First-principles data

1. BC8 elemental tin: GGA-PBE conventional cell volume (16 atoms) 532.5 Å³
2. monoclinic U2SbAsSe2 (space group P21/m): MACE-MPA-0 (machine-learned potential) conventional cell volume (12 atoms) 281.0 Å³
3. orthorhombic Pb2GeSi5 (space group Cmm2): GGA-PBE conventional cell volume 406.6 Å³, number of formula units Z 2, volume per atom 25.41 Å³
4. cubic MnRu2Zn (space group Fm-3m): SCAN (remark: not the ground state; doubtful) conventional cell volume 209.7 Å³, number of atoms in the cell 16, volume per atom 13.11 Å³
5. rhombohedral Cs5CuSb2 (space group R-3m): PET-OMat-S+D3(BJ) (machine-learned potential) conventional cell volume (hexagonal axes, Z = 3) 1038 Å³, volume per atom 43.25 Å³
6. SrAl2ThO6 (space group I4/mmm): GGA-PBEsol conventional cell volume (Z = 4) 428.0 Å³, volume per atom 10.70 Å³
7. Al2Ge4O11 (space group P-1): HSE06+D3(BJ) conventional cell volume 228.8 Å³, number of atoms in the cell 17, volume per atom 13.46 Å³
8. orthorhombic Sm4GaSbS9 (space group Aea2): BLYP conventional cell volume (Z = 8) 3000 Å³, volume per atom 25.00 Å³
9. LiAu (space group R-3m): PET-MAD-S 1.6 (machine-learned potential) conventional cell volume (hexagonal axes) 89.98 Å³, number of atoms in the cell 6, volume per atom 15.00 Å³
10. monoclinic RbCsAg3AuAs2 (space group Cm): r²SCAN conventional cell volume 543.1 Å³, number of formula units Z 2, volume per atom 33.95 Å³
11. cubic Cu4MgCd3Bi4 (space group P-43m): vdW-DF3-opt1 conventional cell volume 263.2 Å³, number of formula units Z 1, volume per atom 21.93 Å³
12. rhombohedral NaHoS2 (space group R-3m): GGA-PBEsol (remark: not the ground state) conventional cell volume (hexagonal axes) 262.4 Å³, number of formula units Z 3